{"compound": "MnSiYb", "space_group": "Pnma", "method": "DFT (r2SCAN)", "nearest neighbours (Mn–Si) [Å]": 2.56, "nearest neighbours (Yb–Si) [Å]": 2.98}